Simulation summary

Compound & Space group & Method & Result \\
\hline
CaYIn6 & P4/mmm & r²SCAN & conventional cell volume (Z = 1) 200.1 Å³ \\
TaNbMn & Imma & MACE-MPA-0 (machine-learned potential) & conventional cell volume 190.2 Å³; number of formula units Z 4 \\
ellisite (Tl3AsS3) & - & GGA-PBEsol & conventional cell volume (hexagonal axes, Z = 3) 538.3 Å³ \\
Bi2NbO5F & Pca21 & r²SCAN & conventional cell volume 490.3 Å³; number of atoms in the cell 36 \\
Rb3Ce3PaTe8 & R-3m & r2SCAN+rVV10 & conventional cell volume (hexagonal axes) 1882 Å³; number of formula units Z 3 \\
Cd2Hg3S3Se2 & Imm2 & r2SCAN+D3(BJ) & conventional cell volume 534.0 Å³; number of atoms in the cell 20; volume per atom 26.70 Å³ \\
CeBe13 & Fm-3c & r²SCAN & conventional cell volume (112 atoms) 1094 Å³ \\
Tl2Si4O9 & P63/m & r2SCAN+rVV10 & conventional cell volume 370.2 Å³; number of formula units Z 2 \\
InBNSb & P3m1 & GGA-PBEsol & conventional cell volume (4 atoms) 68.61 Å³ \\
Sc3O & P63/mcm & TM & conventional cell volume 145.4 Å³; number of atoms in the cell 8 \\
Nb3Cr2In & Fd-3m & r²SCAN & conventional cell volume 1667 Å³; number of formula units Z 16; volume per atom 17.36 Å³ \\
Zr6OsBi2 & P-62m & r²SCAN & conventional cell volume (Z = 1) 204.4 Å³ \\
BaSO4 & I41/a & GGA-PBE & conventional cell volume 358.8 Å³; number of formula units Z 4 \\
La2PtCu3 & Pmm2 & r²SCAN & conventional cell volume (6 atoms) 127.0 Å³ \\
Li3LuAt6 & C2 & r2SCAN+rVV10 & conventional cell volume 705.6 Å³; number of formula units Z 2 \\
wurtzite ZnSe & P63mc & GGA-PBE & conventional cell volume 95.29 Å³; number of atoms in the cell 4; volume per atom 23.82 Å³ \\